## BaZrP2O8 [P-3m1]
HSE06+BSE results
E$_b$ (lowest direct exciton): 1.301 eV
E$_{opt}$ (first bright exciton): 4.887 eV
real part of the complex refractive index at 589 nm with excitonic effects: 1.764

## CH$_3$N$_3$O$_2$Se [P$\bar{1}$, no. 2], at 8 GPa
HSE06+BSE results
E$_b$ (lowest direct exciton): 2.451 eV
E$_{opt}$ (first bright exciton): 3.652 eV

## strontium carbonate [R3m, no. 160]
HSE06+BSE results
E$_b$ (lowest direct exciton): 2.168 eV
real part of the complex refractive index at 589 nm with excitonic effects: 1.761
lab value: SrCO3 (Pnma): refractive index = 1.61 (at 589 nm)

## Ba$_2$MgF$_6$ [I4/mmm, no. 139]
HSE06+BSE results
E$_b$ (lowest direct exciton): 1.314 eV
real part of the complex refractive index at 589 nm with excitonic effects: 1.621

## Sr3V2O8 [C2], -1.6% biaxial strain in the (001) plane
HSE06+BSE results
E$_b$ (lowest direct exciton): 1.841 eV
E$_{opt}$ (first bright exciton): 3.925 eV
real part of the complex refractive index at 589 nm with excitonic effects: 2.014

## C2H8ClNOGe [P-1], at 1.5 GPa
HSE06+BSE results
E$_b$ (lowest direct exciton): 1.229 eV
E$_{opt}$ (first bright exciton): 4.379 eV
real part of the complex refractive index at 589 nm with excitonic effects: 1.791

## K$_2$LiGaF$_6$ [Fm$\bar{3}$m, no. 225], at 2.5 GPa
HSE06+BSE results
E$_b$ (lowest direct exciton): 2.192 eV
E$_{opt}$ (first bright exciton): 7.444 eV
real part of the complex refractive index at 589 nm with excitonic effects: 1.523

## PbGe$_2$Br$_6$ [C2/m, no. 12]
HSE06+BSE results
remark: doubtful: the cells may differ in a second way, such as a distortion that only some of them made, so their differences needn't come from the stated change
E$_b$ (lowest direct exciton): 1.207 eV
E$_{opt}$ (first bright exciton): 2.972 eV

## GeCl4 [I-42m], at 6 GPa
HSE06+BSE results
E$_b$ (lowest direct exciton): 1.394 eV
E$_{opt}$ (first bright exciton): 4.417 eV
real part of the complex refractive index at 589 nm with excitonic effects: 1.937

## GaSCl [P21/m]
HSE06+BSE results
E$_b$ (lowest direct exciton): 0.993 eV
E$_{opt}$ (first bright exciton): 3.592 eV
real part of the complex refractive index at 589 nm with excitonic effects: 2.097

## LuAgF$_4$ [P4/mmm, no. 123]
HSE06+BSE results
remark: doubtful
E$_b$ (lowest direct exciton): 1.986 eV

## ScInO$_3$ [P2/m, no. 10], on the lattice of GaInO3
HSE06+BSE results
E$_b$ (lowest direct exciton): 0.879 eV
E$_{opt}$ (first bright exciton): 2.101 eV